Computed values

r²SCAN predicts that the monoclinic YSbSe3 (001) surface (#11) has a surface energy σ of 0.0 J/m².